First-principles data

Q: What does r2SCAN+rVV10 shifted to the HSE06 gap give for KNbOBr₄ (C2)?
A: The direct-transition absorption onset at α = 1 × 10⁴ cm⁻¹ is 2.84 eV, the computed E_onset − E_g is 0.04 eV, the direct-transition absorption onset at α = 10 × 10⁴ cm⁻¹ is 2.99 eV, the absorption coefficient at 589 nm from direct transitions is 0.00 per μm and the maximum theoretical PV efficiency for a 0.5-micrometer-thick absorber (direct absorption only) is 6.5 %.

Task: estimate the r²SCAN result for O 1s in orthorhombic gadolinium pyrosilicate (Pnma) (reference: IrO2, in space group 136).
Answer: core-level binding energy referenced to the VBM 528.57 eV, XPS chemical shift -1.43 eV, initial-state CLS -3.81 eV and final-state screening contribution to the chemical shift 2.39 eV

Q: What does r2SCAN with HSE06 band edges give for holmium replacing magnesium in magnesium orthosilicate (Cmc2₁) (Wyckoff position 4a (0, 0.11, 0))?
A: The E_ZPL (hole capture, initial charge -1) is 5.62 eV, the reorganisation energy λ for hole capture by a centre of charge -1 is 1.62 eV, the average phonon energy ⟨ħω⟩ for hole trapping at a defect of charge -1 is 75 meV, the lower limit of the Huang-Rhys parameter for hole capture at q = -1 is 21.7, the classical barrier ΔE_b for non-radiative hole capture in the -1 charge state is 2.47 eV and the emission maximum assuming radiative hole capture by a center of charge -1 is 4.00 eV.

Task: estimate the r2SCAN+rVV10 with HSE06 band edges result for Ga on Be's site in α-BeI2 (Ibam).
Answer: zero-phonon line for electron capture in charge state 0 2.45 eV, reorganisation energy λ for electron capture by a centre of charge 0 1.11 eV, emission peak energy for radiative electron capture in charge state 0 1.34 eV and emission linewidth at room temperature for electron capture by the 0 charge state 0.57 eV

Q: What does r2SCAN+rVV10 give for Rb₂CdI₂Cl₂ (Ama2)?
A: The electric field gradient V_zz at Cd is 1.42 ×10²¹ V/m², the electric field gradient asymmetry η at the cadmium nucleus is 0.07, the electric field gradient V_zz at I is 31.6 ×10²¹ V/m², the electric field gradient asymmetry η at the iodine nucleus is 0.11, the absolute value of eQV_zz/h at the iodine nucleus is 526 MHz and the maximum iodine nuclear quadrupole resonance (NQR) frequency is 157 MHz.

Q: What does HSE give for Nb₂Cr₃Co (R3̄m) (remark: without LO-TO splitting)?
A: The top zone-centre optical mode is 365 cm-1.

Task: estimate the r2SCAN+rVV10 result for BaLa₂P (R3m).
Answer: magnetization M 0.00 Bohr magnetons per atom

Task: estimate the r²SCAN result for SrIr2Zn5 (Immm).
Answer: unscreened plasma frequency 4.47 eV, square root of the mean-square Fermi velocity 6.52 ×10⁵ m/s, product of resistivity and mean free path 17.4 ×10⁻¹⁶ Ω m², lowest free-carrier plasma energy 4.01 eV, plasma frequency along the direction where it is highest 4.70 eV and ρλ along the most favorable axis 15.3 ×10⁻¹⁶ Ω m²

Q: What does PET-MAD-S 1.6 (machine-learned potential) give for MoTa₄NbC₆ (P3m1)?
A: The compression modulus is 261 GPa.

Q: What does r2SCAN with spin–orbit coupling give for holes in Ba5Se4S (Immm)?
A: The peak thermoelectric power factor per relaxation time at room temperature is 12 ×10¹⁰ W/(m K² s), the peak thermoelectric power factor per relaxation time at 600 K is 33 ×10¹⁰ W/(m K² s) and the peak thermoelectric power factor per relaxation time at 900 K is 51 ×10¹⁰ W/(m K² s).

Q: What does r2SCAN+rVV10 give for TlNpBr₄ (C2/c)?
A: The electron effective mass is 28.00 mₑ.

Q: What does HSE06+D3(BJ) give for C10H8N2S (P-1) (at 4.5 GPa) (remark: without LO-TO splitting)?
A: The top zone-centre optical mode is 3299 cm-1.

Q: What does r²SCAN give for Sc₂PtAu (Amm2)?
A: The electronic density of states N(E_F) with SO coupling is 0.52 per eV per atom.

Q: What does r²SCAN give for Rb₂BaNb₂O₇ (C2/m)?
A: The VB1–VB2 splitting is 0.00 eV.

Task: estimate the HSE result for NbS4 (C2/c).
Answer: computed smallest direct gap 1.67 eV and computed E_g (with SOC) 1.60 eV

Q: What does r2SCAN+U shifted to the HSE06 gap give for Ni₃PoO₆ (R3)?
A: The RI at 589 nm (polarization ⊥ c) is 2.94 and the refractive index n in the crystallographic c direction at λ = 589 nm is 2.88.

Task: estimate the PET-OMAD-S (machine-learned potential) result for CaAgAuGeS₄ (C2).
Answer: atomic volume 21.8 Å³/atom

Task: estimate the r²SCAN result for ZnGaPS (Pmn21).
Answer: computed electronic band gap 2.35 eV

Task: estimate the r²SCAN result for K₃Ho₂YO₆ (C2/m).
Answer: atomic volume 15.8 Å³/atom

Task: estimate the r²SCAN result for Ba6AgAu2N (R3).
Answer: E_form -0.47 eV atom⁻¹

Q: What does HSE give for a random alloy of BaMo0.5Sn0.5(PO4)2 (P-1)?
A: The computed electronic band gap is 2.08 eV.

Task: estimate the LAK result for MgHfN2 (I-42d) (remark: doubtful: it includes the strain energy of another functional's geometry).
Answer: E_form -1.54 eV atom⁻¹

Task: estimate the HSE result for Cs₆TeSO₈F₂ (F4̄3m) ((111) in-plane biaxial strain of +3%) (remark: doubtful).
Answer: harmonic average of the effective mass of holes over crystal directions 4.833 mₑ

Task: estimate the OFR2 result for Ti3Fe2Pt (P4/mmm).
Answer: atomic volume 13.4 Å³/atom

Q: What does r²SCAN give for Pt₄GeSi₃ (Pm)?
A: The Re ε_r at 633 nm wavelength is 8.6 and the absorptive part ε_2 of the complex permittivity for 633 nm light is 15.

Task: estimate the MS-PBEl result for BaAuGa (Pnma) (remark: doubtful: it includes the strain energy of another functional's geometry).
Answer: E_form -0.62 eV atom⁻¹

Q: What does r2SCAN+rVV10 and r2SCAN give for δ-zinc chloride?
A: The position of the strongest Raman peak is 230 cm-1, the strongest Raman peak area as % of total spectral area is 48, the Raman scattering efficiency of the most intense mode is 140 ×10⁻⁹ per cm per sr, the differential Raman cross section per unit volume summed over all lines is 300 ×10⁻⁹ per cm per sr and the average ion-clamped dielectric constant is 2.98.

Task: estimate the r²SCAN result for La₆Fe₉Al₅ (I4/mcm).
Answer: E_form -0.20 eV atom⁻¹

Q: What does r2SCAN+rVV10 give for C₂₄H₃₀B₂N₂O₂ (P1̄)?
A: The compression modulus is 12 GPa.

Q: What does r²SCAN give for MgTiNi₁₄ (P4/mmm)?
A: The absolute value of eQV_zz/h at the titanium nucleus is 6.13 MHz and the maximum titanium nuclear quadrupole resonance (NQR) frequency is 1.31 MHz.

Task: estimate the HSE result for CaMnNI (Pmmn).
Answer: computed smallest direct gap 2.23 eV

Task: estimate the r2SCAN+rVV10 result for PbMgIn₂I₆ (R3).
Answer: number of electrons in occupied 5p states per I atom 5.4 and iodine 5p band centre (filled states only, valence band top at zero) -1.89 eV